{"formula": "TiSi2S6", "sg": "P-31m", "xc": "DFT (LDA)", "formation energy from the elements [eV per atom]": -0.85}
{"formula": "Tl2CeScSe4", "sg": "P2/m", "xc": "r²SCAN+rVV10", "formation energy from the elements [eV per atom]": -1.49}